1. V6Cr5Rh [Immm]: r2SCAN meta-GGA average atomic basin volume of vanadium from Bader analysis 11.1 Å³, average atomic basin volume of chromium from Bader analysis 13.6 Å³, average atomic basin volume of rhodium from Bader analysis 19.5 Å³